γ-Ca2SiO4 (Pnma), Li on Ca's site, site 4a at 0 0 0 by r2SCAN with HSE06 band edges (remark: further charges may be stable) => zero-phonon line energy E_ZPL for capture of an electron by the defect with charge 0 4.18 eV, relaxation energy E_rel (electron capture, initial charge 0) 1.23 eV, average vibrational quantum for electron capture by a centre of charge 0 70 meV, lower-bound estimate of the Huang–Rhys parameter S for electron trapping in charge state 0 17.6, classical electron capture barrier for charge state 0 1.75 eV, PL peak position for radiative electron capture by the 0 charge state 2.94 eV
Nb2S (No. 12) by r2SCAN => stiffness coefficient c44 67.3 GPa, stiffness coefficient c55 35.1 GPa, stiffness coefficient c66 76.2 GPa, stiffness coefficient c15 2.5 GPa, stiffness coefficient c25 -5.5 GPa, stiffness coefficient c35 -10.3 GPa
Ba3ZnSb2O9 (P63/mmc) by r2SCAN => mean on-site interatomic force constant (IFC) for Ba 90 N/m, mean on-site interatomic force constant (IFC) for Zn 115 N/m, mean on-site interatomic force constant (IFC) for Sb 612 N/m, mean on-site interatomic force constant (IFC) for O 178 N/m
C4H6O3 (No. 14) by r2SCAN+rVV10 => pressure coefficient of the band gap dE_g/dP -102 meV/GPa, calculated derivative of the band gap with respect to ln V 1.38 eV, calculated dE_g^dir/d ln V 1.49 eV, bulk modulus under hydrostatic loading 13.6 GPa